First-principles data

C$_{16}$H$_{16}$ClNO$_2$S (P-1) was studied in r2SCAN+rVV10, where its quadrupole coupling size (S) equals 2.45 MHz, its highest NQR line (S) equals 1.23 MHz, its field gradient Vzz (Cl) equals 34.5 ×10²¹ V/m², its field gradient's asymmetry (Cl) equals 0.05, its quadrupole coupling size (Cl) equals 68.1 MHz and its highest NQR line (Cl) equals 34.1 MHz.

Within r2SCAN+rVV10, C14H11ClN2O4S (P21) is found to have a quadrupole coupling size (Cl) of 70.8 MHz and a highest NQR line (Cl) of 35.5 MHz.

Within r²SCAN, YFeNiGe$_2$ (I-4m2) is found to have a quadrupole coupling size (Ni) of 3.12 MHz, a highest NQR line (Ni) of 1.57 MHz, a field gradient Vzz (Ge) of 8.46 ×10²¹ V/m², a field gradient's asymmetry (Ge) of 0.49, a quadrupole coupling size (Ge) of 40.1 MHz and a highest NQR line (Ge) of 6.55 MHz.

Within r2SCAN+rVV10, ZrNbSe$_4$ (C2/m) is found to have a quadrupole coupling size (Nb) of 46.3 MHz and a highest NQR line (Nb) of 7.61 MHz.

Within r²SCAN, SrCaRh$_2$In$_4$ (Amm2) is found to have a quadrupole coupling size (Ca) of 2.93 MHz and a highest NQR line (Ca) of 0.579 MHz.

MnIrPtAl (I-4m2) was studied in r²SCAN, where its quadrupole coupling size (Al) equals 0.606 MHz and its highest NQR line (Al) equals 0.182 MHz.

Ca$_2$Pd$_3$ZnSn$_4$ (P-4m2) was studied in r²SCAN, where its quadrupole coupling size (Zn) equals 3.06 MHz and its highest NQR line (Zn) equals 0.918 MHz.

MgMnGe (P4/nmm) was studied in r²SCAN, where its quadrupole coupling size (Mn) equals 11.9 MHz, its highest NQR line (Mn) equals 3.56 MHz, its field gradient Vzz (Ge) equals -1.97 ×10²¹ V/m², its field gradient's asymmetry (Ge) equals 0.00, its quadrupole coupling size (Ge) equals 9.36 MHz and its highest NQR line (Ge) equals 1.56 MHz.

BaRuVO$_6$ (P312) was studied in r²SCAN, where its quadrupole coupling size (Ru) equals 16.0 MHz, its highest NQR line (Ru) equals 4.79 MHz, its field gradient Vzz (V) equals 0.54 ×10²¹ V/m², its field gradient's asymmetry (V) equals 0.17, its quadrupole coupling size (V) equals 0.681 MHz and its highest NQR line (V) equals 0.145 MHz.

HfZrSbAs (P-3m1) was studied in r²SCAN, where its quadrupole coupling size (Zr) equals 8.77 MHz, its highest NQR line (Zr) equals 2.63 MHz, its field gradient Vzz (Sb) equals -3.25 ×10²¹ V/m², its field gradient's asymmetry (Sb) equals 0.00, its quadrupole coupling size (Sb) equals 42.7 MHz and its highest NQR line (Sb) equals 12.8 MHz.

Within r²SCAN, Au$_9$InBi$_2$ (P-1) is found to have a quadrupole coupling size (Bi) of 141 MHz and a highest NQR line (Bi) of 23.4 MHz.

Zr$_4$CoSi (P4/mcc) was studied in r²SCAN, where its quadrupole coupling size (Co) equals 35.5 MHz, its highest NQR line (Co) equals 7.61 MHz, its field gradient Vzz (Si) equals 4.77 ×10²¹ V/m² and its field gradient's asymmetry (Si) equals 0.00.

Within r²SCAN, CaGa$_3$(BO$_3$)$_4$ (R32) is found to have a quadrupole coupling size (Ga) of 11.3 MHz and a highest NQR line (Ga) of 5.88 MHz.

Within r²SCAN, Mg4Ir2InGe (P-6m2) is found to have a quadrupole coupling size (Ge) of 78.5 MHz and a highest NQR line (Ge) of 13.1 MHz.

Within r²SCAN, TiTa$_8$Nb$_2$ (C2/m) is found to have a quadrupole coupling size (Nb) of 17.9 MHz and a highest NQR line (Nb) of 2.95 MHz.

MgAm$_2$VO$_6$ (C2/m) was studied in r2SCAN+U, where its quadrupole coupling size (V) equals 5.99 MHz and its highest NQR line (V) equals 1.22 MHz.